1. CsTlZnI4 (P21/m): r2SCAN+rVV10 theoretical E_g^dir 3.65 eV, theoretical band gap with SOC 3.06 eV
2. EuTa2O6 (P4/mmm, no. 123): DFT-HSE06 theoretical E_g^dir 0.59 eV
3. Rb3PdO2 (Pnnm, no. 58): DFT-HSE06 theoretical E_g^dir 1.89 eV
4. ordered Ba0.75Sr0.25F2 (I4/mmm, no. 139): DFT-HSE06 theoretical E_g^dir 8.83 eV, theoretical band gap with SOC 8.66 eV
5. LiNb2O5 (Cmcm): r2SCANh theoretical E_g^dir 0.72 eV, theoretical band gap with SOC 0.66 eV, ρ 4.54 g/cm^3, energy relative to competing phases 53 meV/atom
6. CsNaSnBr6 (P312, no. 149): DFT-HSE06 theoretical E_g^dir 3.26 eV, theoretical band gap with SOC 3.12 eV, theoretical direct band gap with SOC 3.13 eV
7. BiFeO3 (P21, no. 4): DFT-HSE06 theoretical E_g^dir 3.75 eV, ρ 7.59 g/cm^3; vs experiment: BiFeO3 (R3c): density 8.31 g/cm³ (polycrystal, pycnometer)
8. InSn2I5 (I4/mcm, no. 140): r2SCAN+rVV10 theoretical E_g^dir 1.59 eV, theoretical band gap with SOC 1.34 eV
9. K2BaAs6 (Pa-3): DFT-HSE06 theoretical E_g^dir 0.70 eV, ρ 3.91 g/cm^3
10. AgCuInF6 (C2/c, no. 15): DFT-HSE06 theoretical E_g^dir 3.45 eV
11. PbCoPuO6 (P-31c, no. 163): r2SCAN+U theoretical E_g^dir 1.35 eV, theoretical band gap with SOC 1.04 eV
12. ordered Mg0.5Hg0.5O (C2/c, no. 15): DFT-HSE06 theoretical E_g^dir 3.72 eV, theoretical band gap with SOC 3.28 eV, theoretical direct band gap with SOC 3.61 eV
13. TbPaSe4 (C2/m, no. 12): DFT-HSE06 (remark: 4f levels left out) theoretical E_g^dir 1.96 eV, theoretical band gap with SOC 1.64 eV, theoretical direct band gap with SOC 1.78 eV
14. RuSbAs (P21/c, no. 14): DFT-HSE06 theoretical E_g^dir 1.11 eV, theoretical band gap with SOC 0.75 eV, theoretical direct band gap with SOC 1.12 eV
15. VOF2 (I4cm, no. 108): PBE0 theoretical E_g^dir 4.89 eV, ρ 3.22 g/cm^3, energy relative to competing phases 15 meV/atom; vs experiment: VOF2 (phase not stated): density 3.396 g/cm³ (293 K, pycnometry)
16. Ba2ZnSb2 (Ibam, no. 72): DFT-HSE06 theoretical E_g^dir 0.99 eV, theoretical band gap with SOC 0.57 eV, theoretical direct band gap with SOC 0.79 eV